- Al2Ca3As4 (#15), species: As: r2SCAN meta-GGA energy to give off solid As 1.46 eV per As atom, mass that the first step gives off as As 15.8 %